crystal & symmetry & functional & hydrostatic charge constant (d$_{h}$) [pC/N] & largest shear piezoelectric strain constant [pC/N] & max. thickness-shear k² [%] \\
\hline
AgZn$_{2}$InTe$_{4}$ & I$\bar{4}$2m & r2SCAN+rVV10 & 0.0 & 0.3 & 0.0 \\